Computed values

* Pd9Ta2Zr (space group I4/mmm, tetragonal): r2SCAN Zr 4d projected DOS at the Fermi level (states/eV per Zr atom) 0.51, Ta 5d projected DOS at the Fermi level (states/eV per Ta atom) 0.58, Pd 4d projected DOS at the Fermi level (states/eV per Pd atom) 0.12
* Ag3La5 (space group P4/mmm, tetragonal): r²SCAN+D3(BJ) V/N 28.8 A^3/atom
* Al3GaPd4La2 (space group C222, orthorhombic), neutral Al vacancy (4-fold site), supercell of 30 atoms: r2SCAN mean radial shift ⟨Δr⟩ of the defect's first neighbours (negative if inward) -0.024 angstrom, largest displacement magnitude among host-lattice atoms 0.097 angstrom
* ZnFe2V (space group P4/mmm, tetragonal): r2SCAN Vzz(Zn) -1.49 ×10²¹ V/m², (Vxx − Vyy)/Vzz at the Zn site 0.00, Zn quadrupolar coupling constant CQ (absolute value) 4.41 MHz, highest Zn NQR frequency 1.32 MHz
* GaV3C (space group Cmcm, orthorhombic): r2SCAN density 6.49 g cm⁻³, signed distance to the hull of all other phases (positive above) 15 meV per atom, E_coh per atom 5.38 eV per atom, Fermi-level density of states 0.54 per eV per atom
* InYGe2 (space group P4/mmm, tetragonal): r2SCAN Vzz(Ge) 12.9 ×10²¹ V/m², (Vxx − Vyy)/Vzz at the Ge site 0.22, Ge quadrupolar coupling constant CQ (absolute value) 61.1 MHz, highest Ge NQR frequency 10.2 MHz
* C5H5ClCuN2O3 (space group C2/c): r²SCAN+rVV10 Vzz(Cu) -12.8 ×10²¹ V/m², (Vxx − Vyy)/Vzz at the Cu site 0.19, Cu quadrupolar coupling constant CQ (absolute value) 68.2 MHz, highest Cu NQR frequency 34.3 MHz, Vzz(Cl) 14.1 ×10²¹ V/m², (Vxx − Vyy)/Vzz at the Cl site 0.24
* Cu2PbTe3 (space group Imm2): r²SCAN+SOC formation energy -0.13 eV per atom